Calculated properties

[r2SCAN meta-GGA] In8AsP3Sb4 [C2]: unit cell volume = 974.6 Å³, number of atoms in the cell = 32
[HSE06 hybrid DFT] tetragonal MgHg₂ZnTe₄ (magnesium mercury zinc telluride) [P4̄m2]: unit cell volume = 266.1 Å³, number of formula units Z = 1, volume per atom = 33.27 Å³
[r2SCANh] rhombohedral ZnAlPS [R3m]: conventional cell volume (hexagonal axes) = 240.1 Å³, number of formula units Z = 3
[r2SCAN-L] MgZr2C [P63/mmc]: conventional cell volume (8 atoms) = 151.5 Å³, volume per atom = 18.94 Å³